DFT results

According to DFT (r2SCAN), Ca3ZnSc3S8 (R-3m) has an electrons per atom (filled shells, Zn 3d) of 10, a band centre from the Fermi level (filled shells, Zn 3d) of -7.67 eV, an electrons per atom (filled shells, Sc 3d) of 1.7, an electrons per atom (filled shells, S 3p) of 5.1 and a band centre from the Fermi level (filled shells, S 3p) of -4.21 eV.
At the r2SCAN+rVV10 level, Ba$_2$HgBi$_2$ (Cmc2$_1$) shows an electrons per atom (filled shells, Bi 6p) of 4.6 and a band centre from the Fermi level (filled shells, Bi 6p) of -1.52 eV.
At the DFT (r2SCAN) level, SrMgF4 (I41/a) shows an electrons per atom (filled shells, F 2p) of 5.8 and a band centre from the valence band top (filled shells, F 2p) of -0.97 eV.
According to DFT (r2SCAN), Ba2Mg12Sn7 (P-3) has an electrons per atom (filled shells, Ba 5p) of 6.0, a band centre from the valence band top (filled shells, Ba 5p) of -14.40 eV, an electrons per atom (filled shells, Sn 5s) of 1.7, a band centre from the valence band top (filled shells, Sn 5s) of -7.70 eV, an electrons per atom (filled shells, Sn 5p) of 4.5 and a band centre from the valence band top (filled shells, Sn 5p) of -2.37 eV.
At the r2SCAN+rVV10 level, TlBi$_3$O$_4$Cl$_2$ (Amm2) shows an electrons per atom (filled shells, Tl 6s) of 1.9, a band centre from the valence band top (filled shells, Tl 6s) of -2.84 eV, an electrons per atom (filled shells, Tl 6p) of 0.7, a band centre from the valence band top (filled shells, Tl 6p) of -3.05 eV, an electrons per atom (filled shells, Bi 6s) of 1.7 and a band centre from the valence band top (filled shells, Bi 6s) of -8.88 eV.
According to DFT (r2SCAN), Sr$_2$Ag$_2$TeSF$_2$ (P4mm) has an electrons per atom (filled shells, S 3p) of 5.2, a band centre from the valence band top (filled shells, S 3p) of -2.69 eV, an electrons per atom (filled shells, F 2p) of 5.8 and a band centre from the valence band top (filled shells, F 2p) of -5.65 eV.
According to DFT (r2SCAN), TaNbVRu (P4mm) has an electrons per atom (filled shells, Ta 5d) of 3.9, a band centre from the Fermi level (filled shells, Ta 5d) of -2.55 eV, an electrons per atom (filled shells, Nb 4d) of 4.2, a band centre from the Fermi level (filled shells, Nb 4d) of -2.45 eV, an electrons per atom (filled shells, V 3d) of 3.9 and a band centre from the Fermi level (filled shells, V 3d) of -1.45 eV.
According to r2SCAN+U+rVV10, NiCl$_6$F$_2$ (C2/m) has an electrons per atom (filled shells, Ni 3d) of 8.1, a band centre from the Fermi level (filled shells, Ni 3d) of -2.51 eV, an electrons per atom (filled shells, Cl 3p) of 4.9, a band centre from the Fermi level (filled shells, Cl 3p) of -2.82 eV, an electrons per atom (filled shells, F 2p) of 5.7 and a band centre from the Fermi level (filled shells, F 2p) of -2.98 eV.
At the r2SCAN+U+rVV10 level, CsK$_2$MnCl$_5$ (I4/mcm) shows an electrons per atom (filled shells, Cs 5p) of 6.0, a band centre from the valence band top (filled shells, Cs 5p) of -6.27 eV, an electrons per atom (filled shells, K 3p) of 6.0, a band centre from the valence band top (filled shells, K 3p) of -11.74 eV, an electrons per atom (filled shells, Mn 3d) of 5.2 and a band centre from the valence band top (filled shells, Mn 3d) of -2.55 eV.
At the r2SCAN+U level, Cr$_3$Ti$_4$(PO$_4$)$_6$ (P$\bar{1}$) shows an electrons per atom (filled shells, Cr 3d) of 4.4, a band centre from the valence band top (filled shells, Cr 3d) of -1.53 eV, an electrons per atom (filled shells, Ti 3d) of 2.1, a band centre from the valence band top (filled shells, Ti 3d) of -3.47 eV, an electrons per atom (filled shells, P 3p) of 1.0 and a band centre from the valence band top (filled shells, P 3p) of -7.66 eV.
According to DFT (r2SCAN), YbZnSn (P6$_3$mc) has an electrons per atom (filled shells, Sn 5s) of 1.3, a band centre from the Fermi level (filled shells, Sn 5s) of -8.03 eV, an electrons per atom (filled shells, Sn 5p) of 3.3 and a band centre from the Fermi level (filled shells, Sn 5p) of -2.78 eV.
At the r2SCAN+rVV10 level, CuInSe$_2$ (P3m1) shows an electrons per atom (filled shells, Cu 3d) of 9.8, a band centre from the Fermi level (filled shells, Cu 3d) of -2.27 eV, an electrons per atom (filled shells, In 5s) of 1.1, a band centre from the Fermi level (filled shells, In 5s) of -7.28 eV, an electrons per atom (filled shells, In 5p) of 1.6 and an electrons per atom (filled shells, Se 4p) of 4.6.
According to r2SCAN+rVV10, La$_5$Si$_5$I$_3$ (C2/m) has an electrons per atom (filled shells, I 5p) of 5.2 and a band centre from the Fermi level (filled shells, I 5p) of -4.44 eV.
According to DFT (r2SCAN), Hf$_2$Ti$_4$C$_3$P$_3$ (C2/c) has an electrons per atom (filled shells, Hf 5d) of 3.0, an electrons per atom (filled shells, Ti 3d) of 2.8, a band centre from the Fermi level (filled shells, Ti 3d) of -2.69 eV, an electrons per atom (filled shells, C 2p) of 3.4, a band centre from the Fermi level (filled shells, C 2p) of -3.27 eV and an electrons per atom (filled shells, P 3p) of 3.8.
At the DFT (r2SCAN) level, LaRhPt (P$\bar{6}$m2) shows an electrons per atom (filled shells, Pt 5d) of 8.9 and a band centre from the Fermi level (filled shells, Pt 5d) of -3.15 eV.
At the DFT (r2SCAN) level, Ti$_3$TaSn$_2$ (Cmmm) shows an electrons per atom (filled shells, Sn 5p) of 3.1 and a band centre from the Fermi level (filled shells, Sn 5p) of -3.30 eV.
According to DFT (r2SCAN), BaCdP$_4$O$_{12}$ (P2$_1$/c) has an electrons per atom (filled shells, Ba 5p) of 6.0, a band centre from the valence band top (filled shells, Ba 5p) of -9.53 eV, an electrons per atom (filled shells, Cd 4d) of 10, a band centre from the valence band top (filled shells, Cd 4d) of -5.37 eV, an electrons per atom (filled shells, P 3p) of 1.1 and a band centre from the valence band top (filled shells, P 3p) of -5.48 eV.
At the r2SCAN+rVV10 level, TaSbSe$_4$ (C2/m) shows an electrons per atom (filled shells, Ta 5d) of 3.6, an electrons per atom (filled shells, Sb 5s) of 1.8, a band centre from the Fermi level (filled shells, Sb 5s) of -8.89 eV, an electrons per atom (filled shells, Sb 5p) of 2.4, an electrons per atom (filled shells, Se 4p) of 4.4 and a band centre from the Fermi level (filled shells, Se 4p) of -3.19 eV.
According to DFT (r2SCAN), Ba$_2$Mg$_4$Sn$_3$Sb (P$\bar{4}$m2) has an electrons per atom (filled shells, Ba 5p) of 6.0, a band centre from the Fermi level (filled shells, Ba 5p) of -14.12 eV, an electrons per atom (filled shells, Sn 5s) of 1.7, a band centre from the Fermi level (filled shells, Sn 5s) of -7.22 eV, an electrons per atom (filled shells, Sn 5p) of 4.2 and a band centre from the Fermi level (filled shells, Sn 5p) of -1.87 eV.
According to DFT (r2SCAN), La$_2$Ru$_3$Sn$_5$ (Ibam) has an electrons per atom (filled shells, Sn 5s) of 1.3, a band centre from the Fermi level (filled shells, Sn 5s) of -7.72 eV, an electrons per atom (filled shells, Sn 5p) of 2.5 and a band centre from the Fermi level (filled shells, Sn 5p) of -3.03 eV.
At the DFT (r2SCAN) level, Ba$_3$CaAg$_4$ (P4/mmm) shows an electrons per atom (filled shells, Ba 5p) of 6.0, a band centre from the Fermi level (filled shells, Ba 5p) of -14.41 eV, an electrons per atom (filled shells, Ag 4d) of 9.9 and a band centre from the Fermi level (filled shells, Ag 4d) of -4.93 eV.
At the DFT (r2SCAN) level, Ca$_8$PtZn$_2$ (Cm) shows an electrons per atom (filled shells, Pt 5d) of 9.5, a band centre from the Fermi level (filled shells, Pt 5d) of -3.24 eV, an electrons per atom (filled shells, Zn 3d) of 10 and a band centre from the Fermi level (filled shells, Zn 3d) of -7.25 eV.
At the r2SCAN+rVV10 level, C$_{13}$H$_{16}$ClN$_5$O$_3$PtS (P$\bar{1}$) shows an electrons per atom (filled shells, Cl 3p) of 5.5 and a band centre from the valence band top (filled shells, Cl 3p) of -2.23 eV.
According to DFT (r2SCAN), Yb2NCl3 (P-1) has an electrons per atom (filled shells, Cl 3p) of 5.4 and a band centre from the valence band top (filled shells, Cl 3p) of -5.16 eV.